DFT-r2SCAN gives Ge$_{4}$RuP$_{4}$ in P1, No. 1 a unit cell volume of 163.1 Å³, a number of formula units Z of 1 and a volume per atom of 18.12 Å³.
EAM (force field) predicts that MoCo$_{3}$ in P$\bar{6}$m2, No. 187 has a unit-cell volume (Z = 1) of 50.22 Å³.